Formula, Symmetry, Method, Result
B2 MnHg, -, r2SCAN, unit-cell volume 36.50 Å³; number of atoms in the cell 2
Rb2NpO4, I4/mmm, r2SCAN+U, volume of the conventional unit cell 261.0 Å³; number of formula units Z 2
In2Ga2PNAs2, Pm, PBEsol, unit cell volume 169.8 Å³; number of atoms in the cell 8
C15 TaV2, -, optB88-vdW, cell volume 361.7 Å³; number of atoms in the cell 24
Ga2AlSb3, Imm2, PBE+D3(BJ), volume of the conventional unit cell (Z = 2) 350.7 Å³
Lu2W3O12, Ia-3d, r2SCANh, unit cell volume (136 atoms) 2497 Å³
Al2O, I4_1/amd, r2SCAN, unit cell volume (12 atoms) 149.5 Å³
Nb3Tc2, I4/mmm, r2SCAN, unit-cell volume 164.4 Å³; number of formula units Z 2
MgCeNi2P2, P-3m1, LDA, volume of the unit cell 88.02 Å³; number of formula units Z 1
L12 TiPd3, -, MS1, cell volume V (Z = 1) 58.38 Å³; volume per atom 14.60 Å³
Zn3Ga3Si2TaO14, P321, PBEsol, unit-cell volume 254.0 Å³; number of formula units Z 1
CdIn2Se2Te2, C2, LDA, unit cell volume 425.2 Å³; number of atoms in the cell 14